| Compound | Symmetry | System | Functional | Remark | Result |
|---|---|---|---|---|---|
| amorphous Ga62In38 oxide | - | - | r²SCAN+rVV10 | a learned potential made the glass | S_vib at T = 300 K 2.47 k_B per atom; vibrational zero-point energy 67.0 meV per atom |
| RuZr6TeSe | P-6 | - | PBEsol+DMFT | - | electronic specific-heat coefficient γ 15.687 mJ/(mol K²) |
| Cr3S4-type Co3Se4 | - | - | PBEsol+DMFT at 600 K with a fixed double counting | - | magnetic-ion contribution to the states at the poorer edge of the DMFT gap (0 if there is no gap or a wide band sets it) 0.00 %; electronic heat capacity coefficient by DMFT 23.38 mJ/(mol K²) |
| La8As3NSe4 | R-3m | - | r²SCAN+rVV10 | - | E_hull 60 meV per atom; cohesive energy (E_coh) 5.67 eV per atom; density of states at the Fermi energy 0.37 per eV per atom; Sommerfeld parameter γ from the bare DOS at E_F 13.9 mJ/(mol K²); ρ_calc 6.31 g/cm3 |
| Rb4SiTe4 | P42/nmc | - | r²SCAN+rVV10 | - | constant-volume heat capacity (Cv, 50 K) 141.3 J/(mol K); constant-volume heat capacity (Cv, 100 K) 185.4 J/(mol K); constant-volume heat capacity (Cv, 200 K) 209.7 J/(mol K); constant-volume heat capacity (Cv, 298 K) 216.9 J/(mol K); constant-volume heat capacity (Cv, 600 K) 222.3 J/(mol K); constant-volume heat capacity (Cv, 1000 K) 224.1 J/(mol K) |
| nickel germanide (Ni2Ge) | P-62m | - | r²SCAN, harmonic | - | upper-to-lower edge frequency ratio of the lowest phonon band gap (r2SCAN, 1 if no gap) 1; phonon zero-point energy computed with the r2SCAN functional 34.1 meV per atom; r²SCAN-calculated S_vib at 298 K 93.0 J/(mol K) |
| intermetallic RuNi2Al3 | P-3m1 | - | PBEsol+DMFT | - | electronic specific-heat coefficient γ 8.076 mJ/(mol K²) |
| barium tin oxide (BaSn2O3) | C2 | - | r2SCAN | - | constant-volume heat capacity (Cv, 50 K) 43.8 J/(mol K); constant-volume heat capacity (Cv, 100 K) 76.2 J/(mol K); constant-volume heat capacity (Cv, 200 K) 112.2 J/(mol K); constant-volume heat capacity (Cv, 298 K) 128.4 J/(mol K); constant-volume heat capacity (Cv, 600 K) 143.4 J/(mol K); constant-volume heat capacity (Cv, 1000 K) 147.6 J/(mol K) |
| intermetallic Zr6RuCu5 | Cmmm | - | r2SCAN | - | E_hull 51 meV per atom; cohesive energy (E_coh) 5.20 eV per atom; density of states at the Fermi energy 0.84 per eV per atom; Sommerfeld parameter γ from the bare DOS at E_F 23.8 mJ/(mol K²); ρ_calc 7.72 g/cm3 |
| yttrium silver telluride (Y6AgTe5) | C2/m | - | r²SCAN+rVV10 | - | E_hull 3 meV per atom; cohesive energy (E_coh) 4.84 eV per atom; density of states at the Fermi energy 0.36 per eV per atom; Sommerfeld parameter γ from the bare DOS at E_F 10.2 mJ/(mol K²); ρ_calc 6.16 g/cm3; energy of formation including the spin-orbit interaction -1.359 eV per atom |
| Hf4NbS8Te2 | P3m1 | - | PBEsol+DMFT | - | electronic specific-heat coefficient γ 13.14 mJ/(mol K²) |
| Sr2Sc3Bi4 | P21/c | - | r²SCAN+rVV10 | - | E_hull 0.0 meV per atom; cohesive energy (E_coh) 3.91 eV per atom; density of states at the Fermi energy 0.45 per eV per atom; Sommerfeld parameter γ from the bare DOS at E_F 9.54 mJ/(mol K²); ρ_calc 7.31 g/cm3; energy of formation including the spin-orbit interaction -0.917 eV per atom |
| intermetallic TaWMo2(110) | P4/mmm | 4.5-Å-thick slab | PBEsol+DMFT | - | electronic specific-heat coefficient γ 11.836 mJ/(mol K²) |
| Ga8SbAs7 | F-43m | - | r2SCAN | - | vibrational entropy at 50 K 59 J/(mol K); vibrational entropy at 100 K 179 J/(mol K); vibrational entropy at 200 K 386 J/(mol K); vibrational entropy at 298 K 528 J/(mol K); vibrational entropy at 600 K 797 J/(mol K); vibrational entropy at 1000 K 998 J/(mol K) |
| ZrVS4 | Pc | (010) surface, 6.0 Å film | PBEsol+DMFT | - | electronic specific-heat coefficient γ 97.38 mJ/(mol K²) |
| CsCoS2 | Immm | -3.6% uniaxial strain along [001], other dimensions held | PBEsol+DMFT | - | electronic specific-heat coefficient γ 21.492 mJ/(mol K²) |
| PtTa2Se2S4 | C2/m | - | r²SCAN+rVV10 | - | E_hull 22 meV per atom; cohesive energy (E_coh) 5.43 eV per atom; density of states at the Fermi energy 0.13 per eV per atom; Sommerfeld parameter γ from the bare DOS at E_F 2.70 mJ/(mol K²); ρ_calc 7.64 g/cm3; energy of formation including the spin-orbit interaction -0.922 eV per atom |
| CeSe2Br2 | C2/m | - | r²SCAN+rVV10 | - | constant-volume heat capacity (Cv, 50 K) 61.5 J/(mol K); constant-volume heat capacity (Cv, 100 K) 97.0 J/(mol K); constant-volume heat capacity (Cv, 200 K) 115.5 J/(mol K); constant-volume heat capacity (Cv, 298 K) 120.5 J/(mol K); constant-volume heat capacity (Cv, 600 K) 123.5 J/(mol K); constant-volume heat capacity (Cv, 1000 K) 124.5 J/(mol K) |
| Ga3PAsSb | Cm | - | PBEsol | - | minimum optical phonon frequency ω_min at the Γ point (imaginary modes negative) 62.11 cm⁻¹; average linear CTE at 300 K 5.593 ppm/°C; overall Grueneisen parameter (T = 300 K) 0.686; Cp (300 K) 138.66 J/(mol K); S(298.15 K) 198.90 J/(mol K) |
| TaVC2 | Pmmn | - | r2SCAN | - | minimum optical phonon frequency ω_min at the Γ point (imaginary modes negative) 110.3 cm⁻¹; average linear CTE at 300 K 6.845 ppm/°C; overall Grueneisen parameter (T = 300 K) 2.147; Cp (300 K) 74.64 J/(mol K); S(298.15 K) 75.32 J/(mol K) |
| cesium copper chloride (Cs2CuCl4) | Pnma | - | r²SCAN+rVV10 | - | vibrational entropy at 50 K 72.1 J/(mol K); vibrational entropy at 100 K 151.2 J/(mol K); vibrational entropy at 200 K 254.8 J/(mol K); vibrational entropy at 298 K 319.9 J/(mol K); vibrational entropy at 600 K 439.6 J/(mol K); vibrational entropy at 1000 K 528.5 J/(mol K) |
| sodium tin antimonide (Na8SnSb4) | Fd-3m | - | r²SCAN+rVV10 | - | constant-volume heat capacity (Cv, 50 K) 144 J/(mol K); constant-volume heat capacity (Cv, 100 K) 251 J/(mol K); constant-volume heat capacity (Cv, 200 K) 303 J/(mol K); constant-volume heat capacity (Cv, 298 K) 315 J/(mol K); constant-volume heat capacity (Cv, 600 K) 321 J/(mol K); constant-volume heat capacity (Cv, 1000 K) 324 J/(mol K) |
| VFeSb | P63/mmc | +1.5% uniaxial strain along [1-100] | PBEsol+DMFT | - | electronic specific-heat coefficient γ 18.393 mJ/(mol K²) |
| intermetallic Zr2NiRu | P4/mmm | - | r2SCAN | - | E_hull 84 meV per atom; cohesive energy (E_coh) 6.09 eV per atom; density of states at the Fermi energy 0.51 per eV per atom; Sommerfeld parameter γ from the bare DOS at E_F 4.76 mJ/(mol K²); ρ_calc 8.41 g/cm3 |
| NbZn2Co | P4/mmm | - | PBEsol+DMFT | - | electronic specific-heat coefficient γ 10.188 mJ/(mol K²) |
| Pd2La2AsP | P-6m2 | - | r2SCAN | - | E_hull 7 meV per atom; cohesive energy (E_coh) 5.13 eV per atom; density of states at the Fermi energy 0.14 per eV per atom; Sommerfeld parameter γ from the bare DOS at E_F 2.04 mJ/(mol K²); ρ_calc 7.57 g/cm3 |
| europium magnesium neptunium oxide (Eu2MgNpO6) | C2/m | - | r²SCAN+U | - | density of states at the Fermi energy 1.00 per eV per atom; Sommerfeld parameter γ from the bare DOS at E_F 23.5 mJ/(mol K²); ρ_calc 8.08 g/cm3; density of states at the Fermi level with spin-orbit coupling 1.00 per eV per atom |
| Ba2Au4In3Bi | P-4m2 | - | r2SCAN | - | E_hull 65 meV per atom; cohesive energy (E_coh) 3.35 eV per atom; density of states at the Fermi energy 0.61 per eV per atom; Sommerfeld parameter γ from the bare DOS at E_F 14.3 mJ/(mol K²); ρ_calc 9.83 g/cm3; energy of formation including the spin-orbit interaction -0.620 eV per atom |
| intermetallic MgPtAu4 | C2/c | - | r2SCAN | - | E_hull 77 meV per atom; cohesive energy (E_coh) 3.78 eV per atom; density of states at the Fermi energy 0.34 per eV per atom; Sommerfeld parameter γ from the bare DOS at E_F 4.86 mJ/(mol K²); ρ_calc 16.46 g/cm3; energy of formation including the spin-orbit interaction -0.269 eV per atom |
| barium manganese nitride (BaMnN3) | Cmcm | - | r2SCAN | - | E_hull 9 meV per atom; cohesive energy (E_coh) 4.57 eV per atom; density of states at the Fermi energy 0.18 per eV per atom; Sommerfeld parameter γ from the bare DOS at E_F 2.10 mJ/(mol K²); ρ_calc 5.18 g/cm3 |
| 1T-VSe2 | - | (0001) plane strained biaxially by +1.6%, remaining dimensions unchanged | PBEsol+DMFT | - | electronic specific-heat coefficient γ 14.577 mJ/(mol K²) |
| rhodium palladium boride (RhPdB) | C2/m | - | r2SCAN | - | E_hull 101 meV per atom; cohesive energy (E_coh) 5.50 eV per atom; density of states at the Fermi energy 0.45 per eV per atom; Sommerfeld parameter γ from the bare DOS at E_F 3.18 mJ/(mol K²); ρ_calc 10.4 g/cm3 |